Calculated properties

| Crystal | Space group | Functional | Result |
|---|---|---|---|
| orthorhombic GaLa6Si2 | Immm | r2SCAN | elastic constant (C11) 70.5 GPa; elastic constant (C12) 25.5 GPa; elastic constant (C13) 29.7 GPa; elastic constant (C22) 80.6 GPa; elastic constant (C23) 26.5 GPa; elastic constant (C33) 66.2 GPa |
| tetragonal Ag2InS4Sc | I-4 | r2SCAN | elastic constant (C11) 67.7 GPa; elastic constant (C12) 53.7 GPa; elastic constant (C13) 55.1 GPa; elastic constant (C33) 70.6 GPa; elastic constant (C44) 15.4 GPa; elastic constant (C66) 17.7 GPa |
| triclinic Br2Zr | P-1 | r2SCAN+rVV10 | elastic constant (C24) -2.1 GPa; elastic constant (C25) 0.1 GPa; elastic constant (C26) -3.8 GPa; elastic constant (C34) -5.7 GPa; elastic constant (C35) -6.5 GPa; elastic constant (C36) 1.9 GPa |
| orthorhombic B4TaTi | Immm | r2SCAN | elastic constant (C11) 667 GPa; elastic constant (C12) 100 GPa; elastic constant (C13) 153 GPa; elastic constant (C22) 664 GPa; elastic constant (C23) 156 GPa; elastic constant (C33) 484 GPa |
| orthorhombic Ge3Lu3Ni2 | Cmcm | r2SCAN | elastic constant (C44) 76.4 GPa; elastic constant (C55) 75.6 GPa; elastic constant (C66) 74.0 GPa |
| cubic GaMnRuV | F-43m | r2SCAN | elastic constant (C11) 215 GPa; elastic constant (C12) 141 GPa; elastic constant (C44) 124 GPa |
| rhombohedral Cs6S6U | R-3 | r2SCAN+rVV10 | elastic constant (C11) 46.5 GPa; elastic constant (C12) 14.2 GPa; elastic constant (C13) 20.4 GPa; elastic constant (C33) 23.4 GPa; elastic constant (C44) 14.1 GPa; elastic constant (C14) 1.5 GPa |
| clinopyroxene GeMgO3 | - | r2SCAN | elastic constant (C11) 230 GPa; elastic constant (C12) 76.3 GPa; elastic constant (C13) 74.0 GPa; elastic constant (C22) 200 GPa; elastic constant (C23) 91.1 GPa; elastic constant (C33) 267 GPa |